{"compound": "WOBr₄", "space_group": "I4", "system": "V_O center", "method": "DFT-HSE06", "remark": "further charges may be stable", "transition level above valence band (+2/+1) [eV]": 1.21, "transition level below conduction band (+2/+1) [eV]": 0.59}